r²SCAN+rVV10 predicts that PbEu2S3 (P-3m1) has a mean Bader basin volume (Pb) of 24.6 Å³, a mean Bader basin volume (Eu) of 19.8 Å³ and a mean Bader basin volume (S) of 29.8 Å³.

r²SCAN with HSE06 band edges gives the point defect K_Ba in ZnBa₂Si₂O₇ (C2/c, No. 15) (in the growth limit that most favours this defect) (remark: further charges may be stable) a formation energy with Fermi level in mid gap of -0.11 eV.

r2SCAN meta-GGA predicts that ErGa3 on 3C-SiC(001) has an interface energy of 1.66 J/m².

r²SCAN+rVV10 gives the neutral point defect V_S (site 6 of 7) in Mo₃ZrS₇Te (P3m1, No. 156) (36 atoms per supercell) a density of states within about 0.4 eV of the Fermi level of 0.260 states/eV per atom.

r²SCAN+rVV10 predicts that a Cu₂CdSnS₄(001) [I4̄2m]/CaMg₂Bi₂(0001) [P3̄m1] junction has a work of separation of 0.70 J/m² and a shortest distance across of 2.52 Å.

DFT-LDA predicts that AlMoGe (I4mm, No. 107) has a calculated band gap of 0.00 eV.

r2SCAN meta-GGA predicts that ZnAu₃Cu (C2/c, No. 15) has a mean interband ε2 from 800 to 2500 nm of 22.

r2SCAN meta-GGA predicts that Al₃Mn₄V₂ (P3̄m1, No. 164) has an electrons per atom (filled shells, V 3d) of 3.9, a band centre from the Fermi level (filled shells, V 3d) of -1.99 eV, an electrons per atom (filled shells, Mn 3d) of 5.7, a band centre from the Fermi level (filled shells, Mn 3d) of -2.82 eV, an electrons per atom (filled shells, Al 3p) of 2.7 and a band centre from the Fermi level (filled shells, Al 3p) of -3.53 eV.

MACE-MPA-0 (machine-learned potential) gives Al₆Cu₂CoIr (P3m1, No. 156) an elastic constant C44 of 73.48 GPa, a Poisson's ratio (Hill average) of 0.261, a longitudinal speed of sound in a polycrystal of 6.256 km/s, a transverse speed of sound in a polycrystal of 3.559 km/s and an elastic Debye temperature of 479.7 K.

r2SCAN meta-GGA gives CuCaGe₃ (I4mm, No. 107) a reflectance (450 nm) of 58 %, a reflectance (550 nm) of 55 %, a reflectance (633 nm) of 60 % and a reflectance (650 nm) of 61 %.

vdW-DF3-opt2 predicts that the (010) surface of Sr2Cu (C2/m) (8.6 Å film) has a density of states within about 0.2 eV of the Fermi level of 0.956 states/eV per atom.

a model fitted to full electron-phonon transport (PBEsol, on bands fitted to HSE06's) predicts that TiSrN₂ (P4/nmm, No. 129) has a best power factor with electrons, as a mean over directions, by a model fitted to full matrix elements of 13 μW/(cm K²).

HSE06+SOC gives p-type carriers in GaInZnTeS₃ (P1, No. 1) a Seebeck coefficient at 600 K (doping 1e+18 per cm³) of 681 μV/K, a Seebeck coefficient at 600 K (doping 1e+19 per cm³) of 484 μV/K, a Seebeck coefficient at 600 K (doping 1e+20 per cm³) of 292 μV/K and a Seebeck coefficient at 600 K (doping 1e+21 per cm³) of 124 μV/K.

r2SCAN meta-GGA predicts that Cu₄IrLa (Cmmm, No. 65) has an elastic constant (C44) of 67.5 GPa, an elastic constant (C55) of 41.9 GPa and an elastic constant (C66) of 61.3 GPa.

SevenNet-l3i5 (machine-learned potential) gives Ba₂KO₆I (R3̄, No. 148) (+0.8% strain applied along the [112̄0] axis) a volume of 17.1 Å³/atom.

GGA-PBEsol predicts that ordered Sn₀.₁₂₅Si₀.₈₇₅ (Pmm2, No. 25) (remark: without LO-TO splitting) has a highest zone-center phonon frequency of 496 cm-1.